Computed values

ordered Mo$_{0.5}$W$_{0.5}$NbSe$_4$ in Pmm2 by HSE06+D3(BJ) => ΔH$_f$ -0.82 eV per atom
Na$_2$Sn$_2$O$_3$ in I2$_1$3 by r2SCAN+rVV10 => ΔH$_f$ -1.56 eV per atom
KRhF4 in C2/c by r²SCAN => ΔH$_f$ -2.27 eV per atom
CaGd2Po4 in P2/m by r2SCAN+rVV10 => ΔH$_f$ -1.39 eV per atom
Cr$_3$Al$_2$B$_4$ in Immm by r²SCAN => ΔH$_f$ -0.33 eV per atom
Na$_2$CuAs in Cmcm by r2SCAN+rVV10 => ΔH$_f$ -0.45 eV per atom
Cu$_8$V$_7$MoO$_{32}$ in P1 by r2SCAN+U+rVV10 => ΔH$_f$ -1.49 eV per atom
ScZr$_9$O$_{20}$ in P1 by r²SCAN => ΔH$_f$ -3.62 eV per atom
Cd$_2$PbSiP$_4$ in I$\bar{4}$ by r²SCAN => ΔH$_f$ -0.14 eV per atom
AuGaTe$_2$ in I$\bar{4}$2d by AM05 => ΔH$_f$ -0.20 eV per atom
Tl$_3$Bi$_2$SbSe$_6$ in C2/m by r2SCAN+rVV10 => ΔH$_f$ -0.46 eV per atom
orpiment (As$_2$S$_3$) by PET-OMat (a learned potential that was trained on PBE), at its own relaxed structure and not DFT's => ΔH$_f$ -0.12 eV per atom [observed: formation enthalpy = -96.2 kJ/mol (orpiment, 298.15 K)]
HoB$_3$O$_6$ in R$\bar{3}$ by r2SCAN+rVV10 => ΔH$_f$ -2.92 eV per atom
ordered Rb$_{0.5}$K$_{1.5}$O in P$\bar{4}$m2 by r²SCAN => ΔH$_f$ -1.13 eV per atom
HfPdCu in P4/nmm by r²SCAN => ΔH$_f$ -0.52 eV per atom
Tl2Ti2O5 in C2/m by r²SCAN => ΔH$_f$ -2.47 eV per atom